Computed values

YbNi4Cd in F-43m | DFT (r2SCAN) | Ni–Ni nearest-neighbor distance: 2.44 Å | Ni–Cd nearest-neighbor distance: 2.87 Å | Yb–Ni nearest-neighbor distance: 2.88 Å
SrCrP2O7 in P21/c | r2SCAN+U | P–O nearest-neighbor distance: 1.51 Å | Cr–O nearest-neighbor distance: 1.99 Å | Sr–O nearest-neighbor distance: 2.54 Å
NiMn2S4 in C2/m | DFT (r2SCAN) | Ni–S nearest-neighbor distance: 2.38 Å | Mn–S nearest-neighbor distance: 2.39 Å
Ti2Cu2Ga3 in Cmcm | DFT (r2SCAN) | Cu–Cu nearest-neighbor distance: 2.44 Å | Cu–Ga nearest-neighbor distance: 2.50 Å | Ti–Ga nearest-neighbor distance: 2.70 Å
Gd5Sn4 in Pnma | DFT (r2SCAN) | Sn–Sn nearest-neighbor distance: 2.92 Å | Gd–Sn nearest-neighbor distance: 3.08 Å
Na2RhP2 in P4/mbm | DFT (r2SCAN) | P–P nearest-neighbor distance: 2.22 Å | Rh–P nearest-neighbor distance: 2.35 Å | Na–P nearest-neighbor distance: 2.86 Å
Sr2Pt6GaB in R-3m | DFT (r2SCAN) | Pt–B nearest-neighbor distance: 2.11 Å | Pt–Ga nearest-neighbor distance: 2.57 Å | Sr–Pt nearest-neighbor distance: 3.12 Å
SrPd3S4 in Pm-3n | DFT (r2SCAN) | Pd–S nearest-neighbor distance: 2.38 Å | Sr–S nearest-neighbor distance: 2.92 Å